Simulation summary

crystal; space group; theory; volume of the conventional unit cell [Å³]; number of formula units Z
AlHg₂CuS₄; I-4, No. 82; hybrid DFT (HSE06); 351.5; 2